First-principles data

We ran r²SCAN on HfTiGe<sub>4</sub> [F222, #22] and found that its bulk modulus K is 121 GPa.
When NH4Ge3O4(BO4) [P-1] is calculated with r²SCAN, the bulk modulus K is 53 GPa.
When In<sub>2</sub>AsP [P4/nmm, #129] (superlattice with 2/2 periodicity) is calculated with GGA-PBEsol, the bulk modulus K is 76 GPa.
We ran r²SCAN on Sr12Zn6Al [Im-3] and found that its bulk modulus K is 19 GPa.
We ran GGA-PBEsol on TiWP2 [P-3m1] and found that its bulk modulus K is 198 GPa.
When SrLa<sub>2</sub>SnO<sub>6</sub> [R-3, #148] is calculated with MACE-MPA-0 (machine-learned potential), the bulk modulus K is 81 GPa.
We ran r²SCAN+rVV10 on InSnAsSe [P3m1, #156] and found that its bulk modulus K is 30 GPa.
When Ni<sub>2</sub>Fe<sub>3</sub>RhO<sub>8</sub> [C2/m, #12] is calculated with r²SCAN+U, the bulk modulus K is 203 GPa.